SrPd2InGe (P4/nmm)
functional: r2SCAN
per-atom electron population of the occupied Ge(4s) states: 1.5
germanium 4s band centre (filled states only, Fermi level at zero): -8.88 eV
per-atom electron population of the occupied Ge(4p) states: 3.1
germanium 4p band centre (filled states only, Fermi level at zero): -3.08 eV